MgMoTeO$_6$ (space group No. 18), Al-for-Mg substitution (Al$_\text{Mg}$); r2SCAN+rVV10 with HSE06 band edges (remark: further charges may be stable); unpaired electrons (charge +1) 0.00; unpaired electrons (charge 0) 1
gamma-Si$_3$N$_4$ (space group No. 227), Ti-for-Si substitution (Ti$_\text{Si}$), site 8a at 0.12 0.12 0.12; r2SCAN with HSE06 band edges; unpaired electrons (charge 0) 0.00; unpaired electrons (charge -1) 1
CaBi$_2$HfO$_6$ (calcium bismuth hafnium oxide) (space group No. 146), Cr-for-Hf substitution (Cr$_\text{Hf}$); r2SCAN with HSE06 band edges (remark: further charges may be stable); unpaired electrons (charge +2) 0.00; unpaired electrons (charge +1) 1; unpaired electrons (charge 0) 2; unpaired electrons (charge -1) 3
Li3BO3 (space group P21/c), N on O's site, site 4e at 0.14 0.17 0.72; r2SCAN with HSE06 band edges; unpaired electrons (charge 0) 1; unpaired electrons (charge -1) 0.00